SrLaAu2Ge2 (#44) / r²SCAN / volume: 25 Å³ per atom
Ca5YS6 (#12) / r²SCAN / volume: 23 Å³ per atom